Computed values

[DFT (PBEsol)] HfTiNi₂GaBi (#43): unit cell volume (48 atoms) = 825.5 Å³, volume per atom = 17.20 Å³
[r2SCAN meta-GGA] delafossite LaCuO₂: unit cell volume (hexagonal axes, Z = 3) = 217.1 Å³
[DFT (PBE)] CdZnSe₂ (#115): unit cell volume = 106.0 Å³, number of formula units Z = 1, volume per atom = 26.51 Å³
[r2SCAN meta-GGA] Co3Ir (P-6m2): unit cell volume (Z = 1) = 47.72 Å³, volume per atom = 11.93 Å³